At the r²SCAN+rVV10 level, BiZr (space group P4/nmm) shows a quadrupole coupling size (Bi) of 0.616 MHz and a highest NQR line (Bi) of 0.103 MHz.
At the r²SCAN+rVV10 level, AuS2Sb (space group R-3m) shows a quadrupole coupling size (S) of 7.07 MHz and a highest NQR line (S) of 3.53 MHz.
At the r2SCAN level, BiNi6Sc12 (space group Im-3) shows a quadrupole coupling size (Ni) of 34.0 MHz, a highest NQR line (Ni) of 19.1 MHz and a field gradient Vzz (Bi) of 0.00 ×10²¹ V/m².
At the r2SCAN level, MgZrAgIn (space group Pmmm) shows a quadrupole coupling size (Zr) of 16.5 MHz, a highest NQR line (Zr) of 4.38 MHz, a field gradient Vzz (Ag) of 5.69 ×10²¹ V/m², a field gradient's asymmetry (Ag) of 0.63, a field gradient Vzz (In) of 16.1 ×10²¹ V/m² and a field gradient's asymmetry (In) of 0.13.
According to r2SCAN, Sr2MnPt4Sn3 (space group P-4m2) has a quadrupole coupling size (Mn) of 28.5 MHz and a highest NQR line (Mn) of 8.56 MHz.
According to r²SCAN+rVV10, CsNa2TeCl (space group Cmcm) has a quadrupole coupling size (Cl) of 4.03 MHz and a highest NQR line (Cl) of 2.08 MHz.
According to r2SCAN, AgB2Rh5Sc2 (space group P4/mbm) has a quadrupole coupling size (B) of 0.474 MHz and a highest NQR line (B) of 0.245 MHz.
According to r2SCAN, AsCaLi (space group Pnma) has a quadrupole coupling size (Ca) of 1.50 MHz, a highest NQR line (Ca) of 0.321 MHz, a field gradient Vzz (As) of 4.00 ×10²¹ V/m², a field gradient's asymmetry (As) of 0.03, a quadrupole coupling size (As) of 30.1 MHz and a highest NQR line (As) of 15.1 MHz.
According to r2SCAN, HoNi2B2C (space group I4/mmm) has a quadrupole coupling size (B) of 1.24 MHz, a highest NQR line (B) of 0.622 MHz, a field gradient Vzz (C) of -1.71 ×10²¹ V/m² and a field gradient's asymmetry (C) of 0.00.
According to r2SCAN, Nb2Zn2Al (space group Cmmm) has a quadrupole coupling size (Zn) of 13.2 MHz, a highest NQR line (Zn) of 3.82 MHz, a field gradient Vzz (Al) of -2.33 ×10²¹ V/m², a field gradient's asymmetry (Al) of 0.34, a quadrupole coupling size (Al) of 8.25 MHz and a highest NQR line (Al) of 2.42 MHz.
At the r2SCAN level, Au4Si3Sr2Zn (space group P-4m2) shows a quadrupole coupling size (Zn) of 3.13 MHz and a highest NQR line (Zn) of 0.939 MHz.
According to r2SCAN, Ga5Mn2V (space group I4/mmm) has a quadrupole coupling size (Mn) of 35.8 MHz and a highest NQR line (Mn) of 10.7 MHz.
According to r2SCAN, Hf2GeSb (space group P63/mmc) has a quadrupole coupling size (Ge) of 10.5 MHz, a highest NQR line (Ge) of 1.76 MHz, a field gradient Vzz (Sb) of -2.51 ×10²¹ V/m², a field gradient's asymmetry (Sb) of 0.00, a quadrupole coupling size (Sb) of 32.9 MHz and a highest NQR line (Sb) of 9.87 MHz.
According to r2SCAN, Ga6Gd2Ru (space group Fm-3m) has a quadrupole coupling size (Ga) of 10.8 MHz and a highest NQR line (Ga) of 5.40 MHz.
At the r²SCAN+rVV10 level, PaZrI6 (space group P-31m) shows a quadrupole coupling size (I) of 257 MHz and a highest NQR line (I) of 71.5 MHz.
At the r²SCAN+rVV10 level, Bi3CaIn2 (space group C2/c) shows a quadrupole coupling size (In) of 53.9 MHz and a highest NQR line (In) of 8.67 MHz.